Within DFT (PBEsol), Sr2AlRhO6 in Fm-3m (wavelength: 555, thickness: 200) is found to have an a* (+ red, − green) of 0.00, a b* of -3, a chroma C* of 3, a planar-surface αs of 69 % and a visible light transmittance of a film 200 nm thick of 12 %.